First-principles data

MACE-MPA-0 (machine-learned potential) gives La4Mg3Ga [R-3m] (+3% uniaxial strain along [1-100], other dimensions held) a minimum optical phonon frequency ω_min at the Γ point (imaginary modes negative) of 53.39 cm-1.